crystal; symmetry; case; theory; remark; result
hexagonal La2O3; -; vacancy–silicon complex (V_La–Si_La); hybrid DFT (HSE06); "the host may rearrange around Si_La–v_La(0); Si_La–v_La can rearrange into a lower defect"; "metastable transition level ε(0/−) measured from the VBM 1.70 eV; metastable transition level ε(0/−) measured down from the CBM 3.60 eV"
potassium thallium bromide K2TlBr3; Immm; -; r2SCAN shifted to the HSE06 gap + spin-orbit coupling; -; "index of refraction along a at a wavelength of 589 nm 1.87; refractive index along the b axis at 589 nm 1.94; refractive index along the c axis at 589 nm 1.87"
ScH2 on ZnO(10-10); -; -; r2SCAN with HSE06 band edges; this method failed its lab check; "n-type Schottky barrier height -0.02 eV; p-type Schottky barrier height 2.52 eV"
Rh2NiAl4 intermetallic; R-3m; -4.5% biaxial strain in the (0001) plane; hybrid DFT (HSE06); -; average volume per atom 13.4 Å^3/atom
D019 Fe3Ga; P6_3/mmc; neutral gallium monovacancy (V_Ga), Ga-rich; DFT (r2SCAN); -; "E_f (unrelaxed) 2.72 eV; total magnetic moment change ΔM 2 μ_B"
manganese niobium sulfide MnNb3S6; P6_322; -; DFT (r2SCAN); -; bulk modulus B0 75 GPa
Ga7P4As2Sb; R3m; -; hybrid DFT (HSE06); -; CBM effective mass 0.18 m0
IrPdZnGa; F-43m; -; DFT (r2SCAN); -; "partial DOS of Ir 5d states at EF per eV and Ir atom 0.56; partial DOS of Pd 4d states at EF per eV and Pd atom 0.36; partial DOS of Zn 3d states at EF per eV and Zn atom 0.010; partial DOS of Ga 4s states at EF per eV and Ga atom 0.043; partial DOS of Ga 4p states at EF per eV and Ga atom 0.30"
V2MnCoIr2Ga2; P-4m2; -; DFT (r2SCAN); -; "reflectivity for light of wavelength 450 nm 53 %; reflectivity for light of wavelength 550 nm 50 %; reflectivity for light of wavelength 633 nm 47 %; reflectivity for light of wavelength 650 nm 47 %"
ZrPtGa5; P4/mmm; -; DFT (r2SCAN); -; "Re εr at 633 nm wavelength -2.8; imaginary part of the dielectric constant at a wavelength of 633 nm 21"
SrLa3Al8; P3m1; -; DFT (PBEsol); -; "lowest zone-center optical phonon frequency (negative if imaginary) 88.46 cm⁻¹; basal-plane resistivity due to electron-phonon scattering at 300 K 68.29 μΩ cm; e-ph resistivity at 300 K (I ∥ c) 62.14 μΩ cm; λ 0.523; electronic mean free path at T = 300 K 3.483 nm"
Mg3Pd4Ga intermetallic; I4/mmm; -; DFT (r2SCAN); -; "Re εr at 633 nm wavelength -8.3; imaginary part of the dielectric constant at a wavelength of 633 nm 6.5"